{"compound": "niobium selenide (Nb2Se)", "space_group": "C2/m, no. 12", "method": "r²SCAN", "density of states at the Fermi level [per eV per atom]": 0.53}
{"compound": "Pa-Ru-Rh-Ga compound Pa3Ru2RhGa3", "space_group": "P-62m, no. 189", "method": "r²SCAN", "density of states at the Fermi level [per eV per atom]": 0.69}
{"compound": "Y-Mg-Ni compound YMg2Ni", "space_group": "Cmcm, no. 63", "method": "r²SCAN", "density of states at the Fermi level [per eV per atom]": 0.58}
{"compound": "scandium manganese cobalt boride (ScMnCoB2)", "space_group": "I-4m2, no. 119", "method": "r²SCAN", "density of states at the Fermi level [per eV per atom]": 0.42}
{"compound": "Mg-Ni-Ga compound MgNiGa", "space_group": "Imma, no. 74", "method": "r²SCAN", "density of states at the Fermi level [per eV per atom]": 0.29}
{"compound": "strontium protactinium oxide (SrPa4O10)", "space_group": "I4/mmm, no. 139", "method": "r²SCAN", "density of states at the Fermi level [per eV per atom]": 0.34}
{"compound": "ThIrGa", "space_group": "P-62m", "method": "r²SCAN", "density of states at the Fermi level [per eV per atom]": 0.57}
{"compound": "Ru-Rh-Al compound Ru3RhAl4", "space_group": "P4/mmm, no. 123", "method": "r²SCAN", "density of states at the Fermi level [per eV per atom]": 0.64}
{"compound": "GaAlSn", "space_group": "P21/m", "method": "r²SCAN", "density of states at the Fermi level [per eV per atom]": 0.40}
{"compound": "barium platinum boride (BaPt2B)", "space_group": "Ima2, no. 46", "method": "r²SCAN", "density of states at the Fermi level [per eV per atom]": 0.45}
{"compound": "MgMnCo2C", "space_group": "P4/mmm", "method": "r²SCAN", "density of states at the Fermi level [per eV per atom]": 0.40}
{"compound": "ScMgCu4Al2", "space_group": "P4/mmm", "method": "r²SCAN", "density of states at the Fermi level [per eV per atom]": 0.30}
{"compound": "Ni-Rh-Ir compound Ni2RhIr2", "space_group": "C2/m, no. 12", "method": "r²SCAN", "density of states at the Fermi level [per eV per atom]": 1.09}
{"compound": "Hf8Co3Pd", "space_group": "C222", "method": "r²SCAN", "density of states at the Fermi level [per eV per atom]": 0.62}
{"compound": "Mg3PtGa3Si2", "space_group": "P-62m", "method": "r²SCAN", "density of states at the Fermi level [per eV per atom]": 0.17}
{"compound": "Rh-Cu-Zn compound Rh2CuZn3", "space_group": "Cmmm, no. 65", "method": "r²SCAN", "density of states at the Fermi level [per eV per atom]": 0.17}
{"compound": "chromium cobalt aluminum germanide (Cr4Co8Al3Ge)", "space_group": "R-3m, no. 166", "method": "r²SCAN", "density of states at the Fermi level [per eV per atom]": 0.46}
{"compound": "Y-Ir-Al compound YIr2Al4", "space_group": "Pnma, no. 62", "method": "r²SCAN", "density of states at the Fermi level [per eV per atom]": 0.50}
{"compound": "ZnCr3(SO4)6", "space_group": "R3, no. 146", "method": "r2SCAN+U", "density of states at the Fermi level [per eV per atom]": 0.20}
{"compound": "Sc8Se3S4", "space_group": "C2/m, no. 12", "method": "r²SCAN", "density of states at the Fermi level [per eV per atom]": 0.45}
{"compound": "Cu2AlGeTe4", "space_group": "I-42m", "method": "r2SCAN+rVV10", "density of states at the Fermi level [per eV per atom]": 0.33}
{"compound": "Li-Zn-Sn compound Li2ZnSn", "space_group": "Fm-3m, no. 225", "method": "r²SCAN", "density of states at the Fermi level [per eV per atom]": 0.27}
{"compound": "Pt-Au-Zn compound PtAu7Zn4", "space_group": "P-1, no. 2", "method": "r²SCAN", "density of states at the Fermi level [per eV per atom]": 0.30}
{"compound": "silver zirconium sulfide (AgZr4S8)", "space_group": "R-3m, no. 166", "method": "r²SCAN", "density of states at the Fermi level [per eV per atom]": 0.41}
{"compound": "TiMn2Pt8", "space_group": "C2/m", "method": "r²SCAN", "density of states at the Fermi level [per eV per atom]": 0.73}
{"compound": "protactinium zirconium bromide (PaZrBr5)", "space_group": "P2_1/m, no. 11", "method": "r2SCAN+rVV10", "density of states at the Fermi level [per eV per atom]": 0.084}
{"compound": "CoSn", "space_group": "P63/mmc", "method": "r²SCAN", "density of states at the Fermi level [per eV per atom]": 0.51}
{"compound": "Sc4GeSiN", "space_group": "Cmcm, no. 63", "method": "r²SCAN", "density of states at the Fermi level [per eV per atom]": 0.70}
{"compound": "barium manganese niobium sulfide (Ba2MnNbS6)", "space_group": "R-3m, no. 166", "method": "r²SCAN", "density of states at the Fermi level [per eV per atom]": 0.20}
{"compound": "Th-Ru-In compound ThRuIn", "space_group": "C2/m, no. 12", "method": "r²SCAN", "density of states at the Fermi level [per eV per atom]": 0.44}
{"compound": "sodium nickel titanium sulfide (Na2Ni2TiS4)", "space_group": "C2/m, no. 12", "method": "r²SCAN", "density of states at the Fermi level [per eV per atom]": 0.38}
{"compound": "Li4RhH5", "space_group": "I4/mmm", "method": "r²SCAN", "density of states at the Fermi level [per eV per atom]": 0.14}